Calculated properties

VB4 (C2/m) / DFT-PBEsol (remark: doubtful: it relaxed to a cell whose proportions differ from the given one's by over 8%) / volume of the conventional unit cell: 77.15 Å³ / number of atoms in the cell: 10
MgZnO2 (R-3m) / PET-OMat-S (machine-learned potential) / cell volume V (hexagonal axes): 238.3 Å³ / number of formula units Z: 6
MnPdGa (P63/mmc) / DFT-PBE / cell volume: 88.86 Å³ / number of atoms in the cell: 6 / volume per atom: 14.81 Å³
Li2PbMnCl6 (R-3) / PET-OMat-S (machine-learned potential) / unit cell volume (hexagonal axes, 30 atoms): 737.1 Å³